DFT results

Formula & Symmetry & System & Method & Remark & Result \\
\hline
O3-sodium titanium disulfide & - & (10-11) facet, outermost layer half a layer of Na, subsurface S & r2SCAN & - & work function φ 3.16 eV \\
SrMg2Ag9 & R-3m & - & r2SCAN & - & ε$_{1}$ at 633 nm -17; imaginary relative permittivity (2nk) at 633 nm 5.1 \\
orthorhombic MoGaAl$_{4}$ & No. 36 & - & r2SCAN & - & volume per atom 15.3 Å3/atom \\
orthorhombic La$_{2}$MgZnS$_{5}$ & No. 36 & - & r2SCAN & - & La 5d orbital occupancy per atom 1.8; La 4f orbital occupancy per atom 0.2; DOS-weighted average of E − E$_{VBM}$ over occupied La 4f states -1.68 eV; Zn 3d orbital occupancy per atom 10; DOS-weighted average of E − E$_{VBM}$ over occupied Zn 3d states -6.25 eV; S 3p orbital occupancy per atom 5.0 \\
beta-Li3PO4 & Pmn21 & Mn on Li's site & DD-RSH-CAM & - & ε(+1/+2) − E$_{v}$ 1.90 eV; E$_{c}$ − ε(+1/+2) 9.04 eV; ε(-1/+1) − E$_{v}$ 8.51 eV; E$_{c}$ − ε(-1/+1) 2.43 eV; ε(-2/-1) − E$_{v}$ 10.49 eV; E$_{c}$ − ε(-2/-1) 0.45 eV \\
P4/nmm ZrS(001) on P63/mmc Hf(10-10) & - & - & r2SCAN+rVV10 & - & ideal work of separation (W$_{sep}$) 2.34 J/m2; minimum interfacial distance 2.39 Å; CPD -0.64 eV \\
rhombohedral CaNiTi(PO$_{4}$)$_{3}$ & No. 161 & - & r2SCAN+U & - & worst-axis ρ$_{0λ}$ 160 ×10⁻¹⁶ Ω m²; transport spin polarization P$_{t}$ 100 % \\
monoclinic Ga$_{2}$TeS$_{2}$ & No. 9 & N-for-Te substitution (N$_\text{Te}$), optimal growth conditions for forming the defect & r2SCAN+rVV10 with HSE06 band edges & further charges may be stable & charge-state +1 formation energy (E$_{F}$ at the VB maximum) 3.71 eV; charge-state 0 formation energy (E$_{F}$ at the VB maximum) 2.74 eV; charge-state -1 formation energy (E$_{F}$ at the VB maximum) 2.88 eV \\
monoclinic LiSrB$_{3}$S$_{6}$ & No. 9 & hole-type charge carriers & r2SCAN with spin–orbit coupling & - & thermopower at 900 K for a doping level of 1e+18 cm⁻³ 750 μV K⁻¹; thermopower at 900 K for a doping level of 1e+19 cm⁻³ 552 μV K⁻¹; thermopower at 900 K for a doping level of 1e+20 cm⁻³ 353 μV K⁻¹; thermopower at 900 K for a doping level of 1e+21 cm⁻³ 155 μV K⁻¹ \\
monoclinic BaTi$_{2}$F$_{10}$ & No. 15 & Ga-for-Ti substitution (Ga$_\text{Ti}$) & r2SCAN with HSE06 band edges & further charges may be stable & emission linewidth at room temperature for electron capture by the 0 charge state 0.95 eV \\
Co2WAl2 & I4/mmm & - & r2SCAN & - & magnetization M 0.78 Bohr magnetons per atom \\
Li2O2 & Immm & - & r2SCAN & - & shortest O–O distance 1.51 Å; minimum Li–O interatomic distance 2.00 Å \\
orthorhombic Zr$_{2}$Rh$_{5}$Ge & No. 55 & - & r2SCAN & - & mean ε2 over 800–2500 nm (interband only, no Drude term) 25 \\
triclinic C$_{12}$H$_{9}$BrN$_{2}$O & No. 2 & - & r2SCAN+rVV10 & - & ΔE$_{hull}$ 259 meV per atom; cohesive energy (E$_{coh}$) 5.17 eV atom⁻¹; volumetric mass density 1.79 g/cc \\
rhombohedral Sr$_{4}$BiO$_{6}$ & No. 167 & - & r2SCAN & - & one-dimensional r.m.s. amplitude of vibration of strontium atoms at 298 K 0.093 Å; one-dimensional r.m.s. amplitude of vibration of bismuth atoms at 298 K 0.071 Å; one-dimensional r.m.s. amplitude of vibration of oxygen atoms at 298 K 0.115 Å \\
amorphous Si0.8Ti0.2O1.71N0.19 on GaSb & - & - & dielectric-dependent PBE0 & a learned potential made the glass; this method failed its lab check & calculated insulator band gap 6.873 eV \\
monoclinic Rb$_{2}$K$_{3}$WO$_{6}$ & No. 12 & - & HSE06 & - & calculated E$_{g}$^dir 0.69 eV \\
NaTaSeS & P63mc & - & HSE06 & - & calculated E$_{g}$^dir 1.82 eV; calculated band-gap energy (incl. SOC) 0.91 eV; calculated smallest direct gap including spin–orbit coupling (SOC) 1.78 eV \\
orthorhombic Ta$_{2}$NbMoB$_{4}$ & No. 38 & (102) facet, outermost layer Nb, subsurface 2 B and, on the other side, outermost layer Ta, subsurface 2 B and Mo & r2SCAN & - & mean specific surface energy 3.47 J/m2; half the trace of the mean surface stress tensor (tensile positive) 3.8 N/m \\
orthorhombic Mg$_{4}$AgIn$_{2}$ & No. 65 & - & r2SCAN & - & main component V$_{zz}$ of the EFG tensor at Ag -3.67 ×10²¹ V/m²; (V$_{xx}$ − V$_{yy}$)/V$_{zz}$ at the Ag site 0.85; main component V$_{zz}$ of the EFG tensor at In -9.71 ×10²¹ V/m²; (V$_{xx}$ − V$_{yy}$)/V$_{zz}$ at the In site 0.37; unsigned quadrupole coupling constant (QCC) of In 181 MHz; highest nuclear quadrupole resonance frequency of indium 29.9 MHz \\
rhombohedral MnTi$_{2}$GeO$_{6}$ & No. 146 & - & r2SCAN+U and HSE06 & - & second-order elastic constant C$_{15}$ 2.5 GPa \\
Ca2SbN3 & C2/m & - & r2SCAN+rVV10 & - & modulus of rigidity (G) 100 GPa; Young's modulus (Y) 244 GPa \\
orthorhombic CaCuScTe$_{2}$S & No. 63 & - & r2SCAN & - & E$_{form}$ -1.40 eV atom⁻¹ \\
triclinic Ag$_{4}$MnO$_{3}$S & No. 1 & - & r2SCAN+rVV10 & the magnetic order is undecided & magnetization M 0.03 Bohr magnetons per atom \\
Ti3NbC2 & R-3m & - & r2SCAN & - & plasma energy 3.77 eV; square root of the mean-square Fermi velocity 3.09 ×10⁵ m/s; interconnect figure of merit ρλ 11.8 ×10⁻¹⁶ Ω m²; lowest free-carrier plasma energy 3.65 eV; maximum plasma frequency 3.83 eV; resistivity × MFP along the best axis 11.5 ×10⁻¹⁶ Ω m² \\
monoclinic Ba$_{3}$SrMg$_{2}$Si$_{4}$O$_{14}$ & No. 8 & hole-type charge carriers & HSE06 with spin–orbit coupling & The holes are so heavy that they may hop rather than move in bands, which the calculation assumes & peak relaxation-time-normalized power factor at room temperature 9.3 ×10¹⁰ W/(m K² s); peak relaxation-time-normalized power factor at 900 K 11 ×10¹⁰ W/(m K² s) \\
hexagonal Hf$_{2}$Zr$_{6}$Fe & No. 189 & - & r2SCAN & - & plasma energy 3.14 eV; square root of the mean-square Fermi velocity 2.61 ×10⁵ m/s; interconnect figure of merit ρλ 14.4 ×10⁻¹⁶ Ω m²; lowest free-carrier plasma energy 1.45 eV; maximum plasma frequency 5.04 eV; resistivity × MFP along the best axis 5.99 ×10⁻¹⁶ Ω m² \\
Ni2ScSbO6 & R3 & (11-20) surface, ending in O over O, O and Ni2ScSb, from the bulk band edges & HSE06 & - & CBM depth below vacuum 3.45 eV \\
hexagonal Pt$_{3}$Sn & No. 194 & - & r2SCAN & - & ε$_{1}$ at 633 nm 5.8; imaginary relative permittivity (2nk) at 633 nm 20 \\
trigonal Ba$_{2}$NiOsO$_{6}$ & No. 164 & Mössbauer signal from 189Os nuclei & r2SCAN & - & average Mössbauer isomer shift with respect to the iridium-189 source -0.79 mm/s \\
trigonal Sr$_{6}$V$_{5}$MoO$_{18}$ & No. 164 & wavelength: 633, thickness: 10 & r2SCAN & - & a* (+ red, − green) 8; CIE b* -20; chroma C* 22; fraction of incident solar radiation absorbed by a flat surface 61 %; visible light transmittance of a film 10 nm thick 94 %; mean absorption cross section per unit volume of a small sphere in water at wavelengths from 400 to 700 nm 6.1 μm² per μm³ \\
orthorhombic LaPdZn$_{2}$Si & No. 44 & In-for-Si substitution (In$_\text{Si}$), with 20% indium & SOGGA & - & density of states within about 0.4 eV of the Fermi energy 0.530 states/eV per atom \\